Computed values

Compound, Symmetry, Functional, Result
ordered CaMgGe0.5Si0.5, P4mm, DFT (r2SCAN), stiffness matrix element C11 115 GPa; stiffness matrix element C12 7.4 GPa; stiffness matrix element C13 30.4 GPa; stiffness matrix element C33 92.1 GPa; stiffness matrix element C44 40.1 GPa; stiffness matrix element C66 36.7 GPa
V2O5 (vanadium pentoxide), Pbam, DFT (r2SCAN), stiffness matrix element C11 31.4 GPa; stiffness matrix element C12 37.4 GPa; stiffness matrix element C13 2.8 GPa; stiffness matrix element C22 111 GPa; stiffness matrix element C23 8.4 GPa; stiffness matrix element C33 174 GPa